DFT results

crystal & space group & method & bulk modulus K [GPa] & expt. \\
\hline
hexagonal La3TiP5 & P6_3/mcm & DFT (r2SCAN) & 80 & - \\
cubic NiBe3P2 & Pn-3m & DFT (r2SCAN) & 138 & - \\
fresnoite (Ba2TiSi2O8) & - & DFT (r2SCAN) & 90 & bulk modulus 56.9 GPa (fresnoite, 298 K, adiabatic, constant electric field) \\
orthorhombic UMoC2 & Pnma & DFT (r2SCAN) & 246 & - \\